Fe4Al2C (I41/amd); DFT-r2SCAN; energy above the convex hull: 123 meV per atom; atomisation energy per atom: 4.85 eV per atom; Fermi-level density of states: 0.29 per eV per atom; bare Sommerfeld coefficient: 4.83 mJ/(mol K²); density: 6.06 g cm⁻³
YCu4Al8 (I4/mmm); DFT-r2SCAN; energy above the convex hull: 0.0 meV per atom; atomisation energy per atom: 4.07 eV per atom; Fermi-level density of states: 0.25 per eV per atom; bare Sommerfeld coefficient: 7.7 mJ/(mol K²); density: 4.77 g cm⁻³
Lu3Mn3Ga2Si (P-62m); DFT-r2SCAN; energy above the convex hull: 14 meV per atom; atomisation energy per atom: 4.20 eV per atom; Fermi-level density of states: 0.42 per eV per atom; bare Sommerfeld coefficient: 8.91 mJ/(mol K²); density: 8.44 g cm⁻³
SrIr2Zn2 (I4/mmm); DFT-r2SCAN; energy above the convex hull: 67 meV per atom; atomisation energy per atom: 4.11 eV per atom; Fermi-level density of states: 0.22 per eV per atom; bare Sommerfeld coefficient: 2.55 mJ/(mol K²); density: 10.47 g cm⁻³; spin-orbit-corrected formation energy per atom: -0.300 eV per atom
La2GaSi3 (Imm2); DFT-r2SCAN; energy above the convex hull: 0.0 meV per atom; atomisation energy per atom: 4.88 eV per atom; Fermi-level density of states: 0.36 per eV per atom; bare Sommerfeld coefficient: 5.10 mJ/(mol K²); density: 5.39 g cm⁻³
MnNi9Si2 (P4/mmm); DFT-r2SCAN; energy above the convex hull: 17 meV per atom; atomisation energy per atom: 4.88 eV per atom; Fermi-level density of states: 0.64 per eV per atom; bare Sommerfeld coefficient: 18.1 mJ/(mol K²); density: 8.29 g cm⁻³
PdZn2In (P63/mmc); DFT-r2SCAN; energy above the convex hull: 131 meV per atom; atomisation energy per atom: 2.61 eV per atom; Fermi-level density of states: 0.24 per eV per atom; bare Sommerfeld coefficient: 2.28 mJ/(mol K²); density: 8.47 g cm⁻³
LaCuAl5 (P4/mmm); DFT-r2SCAN; energy above the convex hull: 159 meV per atom; atomisation energy per atom: 3.90 eV per atom; Fermi-level density of states: 0.32 per eV per atom; bare Sommerfeld coefficient: 5.32 mJ/(mol K²); density: 4.18 g cm⁻³
Ag3Au3Ga2 (Cmcm); DFT-r2SCAN; energy above the convex hull: 60 meV per atom; atomisation energy per atom: 3.15 eV per atom; Fermi-level density of states: 0.27 per eV per atom; bare Sommerfeld coefficient: 5.12 mJ/(mol K²); density: 12.28 g cm⁻³; spin-orbit-corrected formation energy per atom: -0.084 eV per atom
MgPt7Sn2P2 (I4/mmm); DFT-r2SCAN; energy above the convex hull: 60 meV per atom; atomisation energy per atom: 5.16 eV per atom; Fermi-level density of states: 0.49 per eV per atom; bare Sommerfeld coefficient: 13.8 mJ/(mol K²); density: 12.77 g cm⁻³; spin-orbit-corrected formation energy per atom: -0.570 eV per atom
W2CoP3 (C2/m); DFT-r2SCAN; energy above the convex hull: 79 meV per atom; atomisation energy per atom: 5.53 eV per atom; Fermi-level density of states: 0.42 per eV per atom; bare Sommerfeld coefficient: 6.00 mJ/(mol K²); density: 10.35 g cm⁻³; spin-orbit-corrected formation energy per atom: -0.380 eV per atom
Ag3SiCl2F6 (C2/m); DFT-r2SCAN; energy above the convex hull: 0.0 meV per atom; atomisation energy per atom: 3.75 eV per atom; Fermi-level density of states: 0.31 per eV per atom; bare Sommerfeld coefficient: 8.6 mJ/(mol K²); density: 4.87 g cm⁻³
Sc2Cr4Fe3C3 (C2/c); DFT-r2SCAN; energy above the convex hull: 109 meV per atom; atomisation energy per atom: 5.05 eV per atom; Fermi-level density of states: 0.63 per eV per atom; bare Sommerfeld coefficient: 17.9 mJ/(mol K²); density: 5.92 g cm⁻³
Mg2Ni2Al (Immm); DFT-r2SCAN; energy above the convex hull: 90 meV per atom; atomisation energy per atom: 3.54 eV per atom; Fermi-level density of states: 0.44 per eV per atom; bare Sommerfeld coefficient: 5.15 mJ/(mol K²); density: 4.24 g cm⁻³
Pd6Ag2Sn (C2/m); DFT-r2SCAN; energy above the convex hull: 30 meV per atom; atomisation energy per atom: 3.97 eV per atom; Fermi-level density of states: 0.36 per eV per atom; bare Sommerfeld coefficient: 7.56 mJ/(mol K²); density: 11.22 g cm⁻³; spin-orbit-corrected formation energy per atom: -0.230 eV per atom
Y8CSe3S3 (R-3m); DFT-r2SCAN; energy above the convex hull: 28 meV per atom; atomisation energy per atom: 5.63 eV per atom; Fermi-level density of states: 0.43 per eV per atom; bare Sommerfeld coefficient: 15.3 mJ/(mol K²); density: 5.03 g cm⁻³